{"formula": "CdSO₄·H₂O", "sg": "P2₁/c", "case": "at 300 K", "xc": "r2SCAN", "lattice thermal conductivity along the a axis within a single 100 nm grain [W/mK]": 1.5, "κ_L along b in a single 100 nm grain [W/mK]": 1.4, "c-axis κ_ph within one 100 nm crystallite [W/mK]": 1.0}
{"formula": "BaZn₃Ga", "sg": "I4mm", "xc": "HISS+SOC", "theoretical bandgap [eV]": 0.00}
{"formula": "RbKB₂Br₈", "sg": "R3̄", "xc": "r2SCAN+rVV10", "rubidium electric field gradient (V_zz) [×10²¹ V/m²]": -1.54, "asymmetry parameter of the electric field gradient at Rb": 0.00, "Rb quadrupolar coupling magnitude [MHz]": 4.96, "highest NQR transition frequency for Rb [MHz]": 2.48, "potassium electric field gradient (V_zz) [×10²¹ V/m²]": -0.196, "asymmetry parameter of the electric field gradient at K": 0.00}
{"formula": "FeBiO₄", "sg": "I4₁/a", "case": "at 6 GPa", "xc": "PBEsol", "volume per atom [Å^3/atom]": 11.8}